Calculated properties

1. C15 ZrV2 (Fd-3m): HSE06+D3 net moment per formula unit 0.41 μB
2. HfS3 (P21/m): HSE06+D3 total magnetic moment 0.00 μB per formula unit
3. Co2FeGa (Cmmm): GGA-PBEsol (remark: another spin order may be lower) net magnetic moment 5.03 μB/formula unit
4. LiMgNaSiTe4 (P21/m): HSE magnetic moment per formula unit 0.00 μB
5. CoHfPtZr (F-43m): MS0 (remark: another spin order may be lower) total magnetic moment 1.34 μB per formula unit
6. CrIr3 (Pm-3m): revPBE total magnetic moment per formula unit 1.21 μB
7. F6PbRb2 (P-3m1): r²SCAN+rVV10 net moment per formula unit 0.00 μB
8. AsNbO3 (Immm): r²SCAN+rVV10 net magnetic moment 0.00 μB per formula unit